{"compound": "Sr2Ti2O5", "space_group": "P42/mmc", "method": "r2SCAN", "volume of the conventional unit cell [Å³]": 478.4, "number of atoms in the cell": 36}
{"compound": "RuNi3La4", "space_group": "Pmm2, no. 25", "method": "r2SCAN", "unit cell volume (8 atoms) [Å³]": 182.6}
{"compound": "EuPd4B4", "space_group": "P42/n", "method": "PBE+U", "volume of the unit cell (Z = 2) [Å³]": 245.2}
{"compound": "Al2Cd2Se5", "space_group": "P-3m1, no. 164", "method": "PBEsol+D3(BJ)", "cell volume (9 atoms) [Å³]": 207.9}
{"compound": "V4Ni2P3", "space_group": "Amm2", "method": "r2SCAN", "unit cell volume [Å³]": 212.6, "number of atoms in the cell": 18}
{"compound": "YLaCN2O2", "space_group": "P3m1, no. 156", "method": "LAK", "unit cell volume (Z = 1) [Å³]": 109.4}
{"compound": "nitratine (nitrate of soda)", "method": "PBE", "conventional cell volume (hexagonal axes, 30 atoms) [Å³]": 393.3}
{"compound": "SnTiRh2", "space_group": "I4/mmm, no. 139", "method": "SCAN", "cell volume V (Z = 2) [Å³]": 122.8, "volume per atom [Å³]": 15.35}
{"compound": "MgCdSi2P4", "space_group": "I-4", "method": "r2SCAN", "cell volume V (16 atoms) [Å³]": 336.5}
{"compound": "SnICl", "space_group": "Pnma, no. 62", "method": "r2SCAN+rVV10", "volume of the conventional unit cell [Å³]": 419.0, "number of atoms in the cell": 12}
{"compound": "wurtzite-derived beryllium silicon nitride", "method": "r2SCAN", "unit cell volume (16 atoms) [Å³]": 133.3}
{"compound": "TaInSr2O6", "space_group": "I4/m, no. 87", "method": "PBEsol", "unit cell volume [Å³]": 267.2, "number of formula units Z": 2, "volume per atom [Å³]": 13.36}